When orthorhombic Au₂S₃Si in Cmc2₁ (fixed Ag₂SiS₃ cell) is calculated with PBEsol, the ⟨dNN⟩ is 2.183 Å and the average nearest-neighbor distance at the 4-coordinate Au site is 2.716 Å.
We ran r²SCAN on ScIr2Ga4 in R-3m and found that its N(EF) including spin-orbit coupling is 0.43 per eV per atom.
When trigonal HfSc₂Zn₃ in P3̄m1 is calculated with r²SCAN, the ⟨V_Bader⟩(Sc) is 12.0 Å³, the ⟨V_Bader⟩(Hf) is 18.1 Å³ and the ⟨V_Bader⟩(Zn) is 22.3 Å³.
We ran HSE06 on monoclinic C₁₄H₁₆MnN₂O₆ in P2₁/c and found that its calculated monolayer band gap is 3.28 eV.
When tetragonal Hf₃P(210) in P4₂/n is calculated with r²SCAN, the surface energy is 2.1 J m⁻².
When triclinic Fe₂(NH₃)₁₀OCl₄·8NH₃ in P1̄ is calculated with r²SCAN+U+rVV10 shifted to the HSE06 gap, the refractive index n (λ → ∞) is 1.58, the high-frequency relative permittivity is 2.48, the refractive index n (λ = 589 nm) is 1.60, the birefringence in the long-wavelength limit is 0.070, the Δn(589 nm) is 0.084 and the Abbe's number is 36.
We ran r²SCAN with HSE06's shift on ZrAlOx glass (Zr:Al = 94:6) (remark: a learned potential made the glass) and found that its calculated Tauc gap is 5.107 eV and its n(633 nm) is 2.177.
When monoclinic BiKO₂ in C2/c is calculated with HSE06, the calculated minimum direct band gap is 2.71 eV.
When monoclinic AsSe₄Te(100) in C2/m is calculated with r²SCAN+D4, the surface energy is 0.2 J m⁻².
We ran Boltzmann equation in r²SCAN+U on hexagonal Be₂CoCuO₄ in P6₃/mmc and found that its wave-like tunneling fraction of the lattice thermal conductivity at 300 K from the Boltzmann transport equation with r2SCAN+U is 0.17 %, its lattice thermal conductivity anisotropy κ_max/κ_min at 300 K (r2SCAN+U, BTE) is 2.69, its lowest directional κL at 300 K (r2SCAN+U, phonon BTE) is 55.94 W/m·K, its mean relative phonon linewidth at 300 K (BTE, r2SCAN+U) is 0.58 % and its average κ_lat (r2SCAN+U, 300 K) is 118.9 W/m·K.
We ran r²SCAN on orthorhombic La₂O₅Zr in Pnma and found that its density ρ is 6.93 g/cm^3, its energy relative to competing phases is 57 meV/atom and its atomisation energy per atom is 7.18 eV per atom.
We ran r²SCAN+rVV10 shifted to the HSE06 gap on orthorhombic CuNd₂RbS₃Se in Cmcm and found that its a-axis refractive index at 589 nm is 2.60, its index of refraction along b at a wavelength of 589 nm is 2.49 and its refractive index for 589 nm light polarised parallel to the c-axis is 2.75.
We ran PBEsol on tetragonal Bi₂CsMg₄Sb in P4/mmm (remark: doubtful) and found that its static relative permittivity is 17.
When rhombohedral GaPtSrZn in R3m is calculated with r²SCAN, the mean atomic volume is 23 Å³ per atom.
When Fd-3m LiGa(110) on I41/amd HfSiO4(100) is calculated with r²SCAN+rVV10 (remark: this method failed a lab check: work of separation), the ideal work of separation (W_sep) is 1.05 J m⁻².
When rhombohedral NiRu₃Sb₁₂ in R3̄ is calculated with r²SCAN+rVV10, the per-atom electron population of the occupied Sb(5p) states is 3.2 and the occupied Sb 5p band centre relative to EF is -2.75 eV.